First-principles data

Crystal & Space group & Method & Result & measured \\
\hline
HgSeO2F & P-1 & r2SCAN+rVV10 & ρ_calc 5.82 g/cm3; decomposition energy (negative if stable) 29 meV per atom; E_coh per atom 2.98 eV/atom & - \\
Ba2Zr2O5 & P4/mmm & r2SCAN meta-GGA & ρ_calc 6.02 g/cm3; decomposition energy (negative if stable) 66 meV per atom; E_coh per atom 6.56 eV/atom; total DOS at the Fermi energy 0.18 per eV per atom & - \\
TlI-type tin(II) sulfide & - & r2SCAN+rVV10 & ρ_calc 5.25 g/cm3; decomposition energy (negative if stable) 23 meV per atom; E_coh per atom 3.77 eV/atom & SnS (Pnma): cohesive energy = 682 kJ/mol, or 3.53 eV per atom (heats of formation); SnS (herzenbergite, Pnma): density = 5.22 g/cm³ \\
rubidium auride & Fm-3m & r2SCAN meta-GGA & ρ_calc 5.57 g/cm3; decomposition energy (negative if stable) 82 meV per atom; E_coh per atom 2.33 eV/atom & RbAu (CsCl type, Pm-3m): density = 6.78 g/cm³ \\
lithium copper vanadium oxide Li2CuVO4 & Pmn21 & r2SCAN meta-GGA & ρ_calc 3.70 g/cm3; decomposition energy (negative if stable) 15 meV per atom; E_coh per atom 5.04 eV/atom & - \\
strontium diazenide & I4/mmm & r2SCAN+rVV10 & ρ_calc 4.29 g/cm3; total DOS at the Fermi energy 0.474 per eV per atom & - \\
LaCCl & C2/m & r2SCAN meta-GGA & ρ_calc 4.26 g/cm3; decomposition energy (negative if stable) 21 meV per atom; E_coh per atom 5.80 eV/atom; total DOS at the Fermi energy 0.36 per eV per atom & - \\
samarium ruthenium boride SmRu3B2 & P6/mmm & DFT (PBE) & ρ_calc 9.79 g/cm3; decomposition energy (negative if stable) 5 meV per atom; total DOS at the Fermi energy 0.62 per eV per atom & - \\
GaSCl & P-421m & DFT (PBE) & ρ_calc 2.53 g/cm3; decomposition energy (negative if stable) 25 meV per atom; E_coh per atom 3.26 eV/atom & - \\
NaBaTeF & P4/nmm & r2SCAN meta-GGA & ρ_calc 4.61 g/cm3; decomposition energy (negative if stable) 19 meV per atom; E_coh per atom 4.08 eV/atom & - \\
platinum lead phosphide Pt6Pb2P & I4/mmm & DFT (PBE) & ρ_calc 16.17 g/cm3; decomposition energy (negative if stable) 20 meV per atom; E_coh per atom 4.97 eV/atom; total DOS at the Fermi energy 0.39 per eV per atom & - \\
LiScIn2 intermetallic & P4/mmm & DFT (PBEsol) & ρ_calc 5.86 g/cm3; total DOS at the Fermi energy 0.52 per eV per atom & - \\
magnesium aluminum silicide MgAl2Si2 & P-3m1 & r2SCAN meta-GGA & ρ_calc 2.35 g/cm3; decomposition energy (negative if stable) 38 meV per atom; E_coh per atom 3.67 eV/atom; total DOS at the Fermi energy 0.13 per eV per atom & - \\
iron telluride Fe3Te & P4/nmm & r2SCAN+rVV10 & ρ_calc 6.83 g/cm3; decomposition energy (negative if stable) 90 meV per atom; E_coh per atom 4.28 eV/atom; total DOS at the Fermi energy 0.82 per eV per atom & - \\
CuHgSCl & Pmma & r2SCAN+D4 & ρ_calc 6.18 g/cm3; decomposition energy (negative if stable) 15 meV per atom & CuHgSCl (orthorhombic): density = 6.16 g/cm³ (295 K, from X-ray cell) \\
thulium borate & Ama2 & r2SCAN meta-GGA & ρ_calc 6.68 g/cm3; decomposition energy (negative if stable) 86 meV per atom & - \\